First-principles data

[GGA-PBEsol] C1 Si4 (Cm, monoclinic) (remark: doubtful: it relaxed to a cell whose proportions differ from the given one's by over 8%): unit cell volume = 314.3 Å³, number of atoms in the cell = 20
[r2SCAN meta-GGA] Fe1 Rh3 (P6₃/mmc, hexagonal): volume of the conventional unit cell (Z = 2) = 107.7 Å³
[GGA-PBEsol] Cd6 S2 Se3 Te1 (P31m, trigonal): unit cell volume (12 atoms) = 333.7 Å³, volume per atom = 27.81 Å³
[r2SCAN meta-GGA] orthorhombic yttrium orthoaluminate: unit cell volume = 203.4 Å³, number of formula units Z = 4, volume per atom = 10.17 Å³